Computed values

ordered BeSn$_{0.5}$Ge$_{0.5}$P$_{2}$ (I$\bar{4}$), holes in the valence band; HSE06 + SOC; S at carrier concentration 1e+18 cm⁻³ and T = 600 K 574 uV/K; S at carrier concentration 1e+19 cm⁻³ and T = 600 K 379 uV/K; S at carrier concentration 1e+20 cm⁻³ and T = 600 K 202 uV/K; S at carrier concentration 1e+21 cm⁻³ and T = 600 K 77 uV/K
rhombohedral CaUO$_{4}$, holes in the valence band; HSE06 + SOC; S at carrier concentration 1e+18 cm⁻³ and T = 600 K 846 uV/K; S at carrier concentration 1e+19 cm⁻³ and T = 600 K 647 uV/K; S at carrier concentration 1e+20 cm⁻³ and T = 600 K 449 uV/K; S at carrier concentration 1e+21 cm⁻³ and T = 600 K 250 uV/K
SrC$_{2}$O$_{2}$N$_{2}$ (R3c), conduction-band electrons; r²SCAN + SOC; S at carrier concentration 1e+18 cm⁻³ and T = 600 K -763 uV/K; S at carrier concentration 1e+19 cm⁻³ and T = 600 K -564 uV/K; S at carrier concentration 1e+20 cm⁻³ and T = 600 K -366 uV/K; S at carrier concentration 1e+21 cm⁻³ and T = 600 K -165 uV/K
SiAs4Te7 (P-3m1), holes; r²SCAN + SOC (remark: The undoped crystal's own electrons and holes change the coefficient by 10 μV/K or more up to 10¹⁹ per cm³ at 300 K, up to 10²⁰ at 600 K and up to 10²⁰ at 900 K, and the second set's often at heavier doping and lower temperature too. Those values, of which some even have their sign reversed, hang on the gap, and on giving electrons and holes the same relaxation time. r2SCAN usually makes a gap too narrow. HSE06 gives these bands a gap of 0.17 eV); S at carrier concentration 1e+20 cm⁻³ and T = 600 K 145 uV/K; S at carrier concentration 1e+21 cm⁻³ and T = 600 K 30 uV/K
LuAlO$_{3}$ (I4/mcm), conduction-band electrons; HSE06 + SOC; S at carrier concentration 1e+18 cm⁻³ and T = 600 K -538 uV/K; S at carrier concentration 1e+19 cm⁻³ and T = 600 K -341 uV/K; S at carrier concentration 1e+20 cm⁻³ and T = 600 K -157 uV/K; S at carrier concentration 1e+21 cm⁻³ and T = 600 K -42 uV/K
Cd2GeSiP4 (I-4), holes; HSE06 + SOC; S at carrier concentration 1e+18 cm⁻³ and T = 600 K 609 uV/K; S at carrier concentration 1e+19 cm⁻³ and T = 600 K 415 uV/K; S at carrier concentration 1e+20 cm⁻³ and T = 600 K 243 uV/K; S at carrier concentration 1e+21 cm⁻³ and T = 600 K 113 uV/K
Ca$_{2}$OTe (P4/nmm), holes in the valence band; HSE06 + SOC; S at carrier concentration 1e+18 cm⁻³ and T = 600 K 604 uV/K; S at carrier concentration 1e+19 cm⁻³ and T = 600 K 406 uV/K; S at carrier concentration 1e+20 cm⁻³ and T = 600 K 215 uV/K; S at carrier concentration 1e+21 cm⁻³ and T = 600 K 68 uV/K
Ba(C$_{2}$H$_{2}$O$_{4}$)(C$_{2}$O$_{4}$)·2H$_{2}$O (C2/c), holes in the valence band; HSE06 + SOC (remark: The holes are so heavy that they may hop rather than move in bands, which the calculation assumes); S at carrier concentration 1e+18 cm⁻³ and T = 600 K 789 uV/K; S at carrier concentration 1e+19 cm⁻³ and T = 600 K 591 uV/K; S at carrier concentration 1e+20 cm⁻³ and T = 600 K 392 uV/K; S at carrier concentration 1e+21 cm⁻³ and T = 600 K 187 uV/K
Ca3BiAs (Pmmn), electrons; HSE06 + SOC; S at carrier concentration 1e+18 cm⁻³ and T = 600 K -624 uV/K; S at carrier concentration 1e+19 cm⁻³ and T = 600 K -429 uV/K; S at carrier concentration 1e+20 cm⁻³ and T = 600 K -247 uV/K; S at carrier concentration 1e+21 cm⁻³ and T = 600 K -92 uV/K
BaAg$_{2}$GeSe$_{4}$ (I222), conduction-band electrons; r²SCAN + SOC (remark: The undoped crystal's own electrons and holes change the coefficient by 10 μV/K or more up to 10¹⁸ per cm³ at 600 K and up to 10¹⁹ at 900 K, and the second set's often at heavier doping and lower temperature too. Those values hang on the gap, and on giving electrons and holes the same relaxation time. r2SCAN usually makes a gap too narrow. HSE06 gives these bands a gap of 0.93 eV); S at carrier concentration 1e+18 cm⁻³ and T = 600 K -376 uV/K; S at carrier concentration 1e+19 cm⁻³ and T = 600 K -308 uV/K; S at carrier concentration 1e+20 cm⁻³ and T = 600 K -141 uV/K; S at carrier concentration 1e+21 cm⁻³ and T = 600 K -63 uV/K
Ta$_{3}$N$_{5}$ (Cmcm), holes in the valence band; r²SCAN + SOC; S at carrier concentration 1e+18 cm⁻³ and T = 600 K 623 uV/K; S at carrier concentration 1e+19 cm⁻³ and T = 600 K 426 uV/K; S at carrier concentration 1e+20 cm⁻³ and T = 600 K 236 uV/K; S at carrier concentration 1e+21 cm⁻³ and T = 600 K 81 uV/K
Sr4SeS3 (P4/mmm), electrons; HSE06 + SOC; S at carrier concentration 1e+18 cm⁻³ and T = 600 K -581 uV/K; S at carrier concentration 1e+19 cm⁻³ and T = 600 K -384 uV/K; S at carrier concentration 1e+20 cm⁻³ and T = 600 K -195 uV/K; S at carrier concentration 1e+21 cm⁻³ and T = 600 K -56 uV/K
Sr(H$_{2}$PO$_{2}$)$_{2}$ (C2/c), conduction-band electrons; HSE06 + SOC; S at carrier concentration 1e+18 cm⁻³ and T = 600 K -723 uV/K; S at carrier concentration 1e+19 cm⁻³ and T = 600 K -525 uV/K; S at carrier concentration 1e+20 cm⁻³ and T = 600 K -329 uV/K; S at carrier concentration 1e+21 cm⁻³ and T = 600 K -148 uV/K
CdH10C8O12 (P-1), holes; r²SCAN + SOC; S at carrier concentration 1e+18 cm⁻³ and T = 600 K 739 uV/K; S at carrier concentration 1e+19 cm⁻³ and T = 600 K 540 uV/K; S at carrier concentration 1e+20 cm⁻³ and T = 600 K 342 uV/K; S at carrier concentration 1e+21 cm⁻³ and T = 600 K 138 uV/K
Ca2V2O7 (P-1), holes; HSE06 + SOC (remark: The holes are so heavy that they may hop rather than move in bands, which the calculation assumes); S at carrier concentration 1e+18 cm⁻³ and T = 600 K 781 uV/K; S at carrier concentration 1e+19 cm⁻³ and T = 600 K 583 uV/K; S at carrier concentration 1e+20 cm⁻³ and T = 600 K 385 uV/K; S at carrier concentration 1e+21 cm⁻³ and T = 600 K 192 uV/K
La$_{2}$Si$_{2}$O$_{7}$ (C2/m), holes in the valence band; HSE06 + SOC; S at carrier concentration 1e+18 cm⁻³ and T = 600 K 774 uV/K; S at carrier concentration 1e+19 cm⁻³ and T = 600 K 575 uV/K; S at carrier concentration 1e+20 cm⁻³ and T = 600 K 378 uV/K; S at carrier concentration 1e+21 cm⁻³ and T = 600 K 191 uV/K
KSbP$_{2}$S$_{6}$ (P2$_{1}$), conduction-band electrons; HSE06 + SOC; S at carrier concentration 1e+18 cm⁻³ and T = 600 K -706 uV/K; S at carrier concentration 1e+19 cm⁻³ and T = 600 K -508 uV/K; S at carrier concentration 1e+20 cm⁻³ and T = 600 K -310 uV/K; S at carrier concentration 1e+21 cm⁻³ and T = 600 K -115 uV/K
La3ReO8 (Cmcm), electrons; HSE06 + SOC; S at carrier concentration 1e+18 cm⁻³ and T = 600 K -732 uV/K; S at carrier concentration 1e+19 cm⁻³ and T = 600 K -534 uV/K; S at carrier concentration 1e+20 cm⁻³ and T = 600 K -335 uV/K; S at carrier concentration 1e+21 cm⁻³ and T = 600 K -139 uV/K
CuScTe2 (R3m), holes; HSE06 + SOC; S at carrier concentration 1e+18 cm⁻³ and T = 600 K 231 uV/K; S at carrier concentration 1e+19 cm⁻³ and T = 600 K 274 uV/K; S at carrier concentration 1e+20 cm⁻³ and T = 600 K 115 uV/K
Cu$_{3}$AsSeS$_{3}$ (Cm), conduction-band electrons; HSE06 + SOC; S at carrier concentration 1e+18 cm⁻³ and T = 600 K -209 uV/K; S at carrier concentration 1e+19 cm⁻³ and T = 600 K -292 uV/K; S at carrier concentration 1e+20 cm⁻³ and T = 600 K -149 uV/K; S at carrier concentration 1e+21 cm⁻³ and T = 600 K -58 uV/K
ThCr2Si2-type BaCu$_{2}$S$_{2}$, conduction-band electrons; HSE06 + SOC; S at carrier concentration 1e+18 cm⁻³ and T = 600 K -523 uV/K; S at carrier concentration 1e+19 cm⁻³ and T = 600 K -328 uV/K; S at carrier concentration 1e+20 cm⁻³ and T = 600 K -152 uV/K
Cd2SnSiP4 (I-4), electrons; r²SCAN + SOC; S at carrier concentration 1e+18 cm⁻³ and T = 600 K -458 uV/K; S at carrier concentration 1e+19 cm⁻³ and T = 600 K -282 uV/K; S at carrier concentration 1e+20 cm⁻³ and T = 600 K -160 uV/K; S at carrier concentration 1e+21 cm⁻³ and T = 600 K -81 uV/K
AgGaSeS (Cc), electrons; HSE06 + SOC; S at carrier concentration 1e+18 cm⁻³ and T = 600 K -348 uV/K; S at carrier concentration 1e+19 cm⁻³ and T = 600 K -166 uV/K; S at carrier concentration 1e+20 cm⁻³ and T = 600 K -51 uV/K
MgTe$_{2}$O$_{5}$ (Pbcn), holes in the valence band; HSE06 + SOC; S at carrier concentration 1e+18 cm⁻³ and T = 600 K 547 uV/K; S at carrier concentration 1e+19 cm⁻³ and T = 600 K 350 uV/K; S at carrier concentration 1e+20 cm⁻³ and T = 600 K 166 uV/K; S at carrier concentration 1e+21 cm⁻³ and T = 600 K 47 uV/K